## cubic antiperovskite Ca3BiN
r²SCAN results
effective mass of electrons: 0.28 m0

## yttrium magnesium cobalt germanide (YMgCo2Ge2) in No. 164
r²SCAN results
electric field gradient Vzz at Co: 4.83 ×10²¹ V/m²
Co quadrupolar asymmetry parameter ηQ: 0.00
size of the Co NMR quadrupolar coupling CQ: 49.1 MHz
highest-frequency Co NQR line: 10.5 MHz
electric field gradient Vzz at Ge: 2.57 ×10²¹ V/m²
Ge quadrupolar asymmetry parameter ηQ: 0.00

## Mo2GeSi3 in No. 38
MS-PBEl results
cell volume per atom: 14 Å^3/atom

## Y(TeO3)F in P21/m
r²SCAN results
ΔEf: -2.7 eV/atom

## C12H10N2O3 in No. 2
HSE06 results
computed smallest valence-to-conduction band separation at the same k-point: 3.00 eV
computed fundamental gap including spin–orbit effects: 2.96 eV

## palladium tin selenide (Pd2SnSe3) in No. 164
r2SCAN+SOC results
remark: doubtful: it includes the strain energy of another functional's geometry
ΔEf: -0.4 eV/atom

## zircon-type HfSiO4, Al_i migration, q = +1
RPA+ on r2SCAN's orbitals results
remark: this method missed its lab check
three-dimensional diffusion barrier: 1.93 eV

## cesium uranium oxide (Cs2U2O7) in No. 12, +2.25% equibiaxial strain in (001)
PBEsol results
static dielectric constant: 17